Crystal; Symmetry; Case; Method; Remark; Result; lab value
Mn3HgS2Se2; R3m; -; SevenNet-0 (machine-learned potential); not the ground state; min. optical phonon freq. at Γ (imag. as negative) 25.53 cm⁻¹; -
Li2TlYBr6; R3; -; r²SCAN shifted to the HSE06 gap + spin-orbit coupling; -; "refractive index in the long-wavelength limit 1.93; high-frequency relative permittivity 3.73; RI at 589 nm 1.99; optical birefringence (λ → ∞) 0.029; birefringence Δn at 589 nm 0.032; Vd 23"; -
MnF5; Pnma; -; r²SCAN+U+rVV10; -; conduction-band effective mass 4.80 mₑ; -
GeSiSe3; C2/m; p-type transport; HSE06 + spin-orbit coupling; -; "Seebeck coefficient at room temperature and a carrier concentration of 1e+18 cm⁻³ 563 uV/K; Seebeck coefficient at room temperature and a carrier concentration of 1e+19 cm⁻³ 365 uV/K; Seebeck coefficient at room temperature and a carrier concentration of 1e+20 cm⁻³ 175 uV/K; Seebeck coefficient at room temperature and a carrier concentration of 1e+21 cm⁻³ 21 uV/K"; -
NiVO3; Cc; -; r²SCAN+U; -; theoretical minimum direct energy gap 0.92 eV; -
monocalcium aluminate; P2_1/m; -; HSE06; -; "theoretical minimum direct energy gap 6.92 eV; mass density 3.64 g/cm3; decomposition energy ΔEd (compound minus competing phases) 0 meV atom⁻¹"; CaAl2O4 (monoclinic, P21/c): density = 2.98 g/cm³ (298 K)
Na3LiCoTeO6; C2; -; r²SCAN+U; -; "me* (DOS) 0.33 mₑ; Nc at room temperature 4.7e+18 per cm³; energy of the next same-spin conduction band above the lowest conduction band 0.95 eV; exchange splitting between the conduction band minima of the two spin channels 0.05 eV; hole effective mass 11 mₑ; effective hole mass for density of states calculations 11 mₑ"; -
CuSiAsTe; R3m; -; LDA; without LO-TO splitting; ω_max(Γ) 359 cm⁻¹; -
Sc2Cu3Al; P6_3/mmc; -; r²SCAN; -; "elastic stiffness C11 198 GPa; elastic stiffness C12 64.6 GPa; elastic stiffness C13 66.5 GPa; elastic stiffness C33 207 GPa; elastic stiffness C44 44.0 GPa"; -
DyCdGa; P-62m; -; r²SCAN; -; "λ_dip (reflectance) 570 nm; reflectivity at the dip wavelength 53 %"; -
CAS2; P-3c1; 300 K; r²SCAN; -; "a-axis κph within one 100 nm crystallite 8.0 W/m-K; lattice contribution to the thermal conductivity along b within one grain of size 100 nm 8.0 W/m-K; κL along c in a single 100 nm grain 4.3 W/m-K"; -
Ta8W; I4/mmm; -; r²SCAN; -; "SC transition temperature (mu star = 0.10) 7.2 K; SC transition temperature (mu star = 0.16) 4.2 K"; -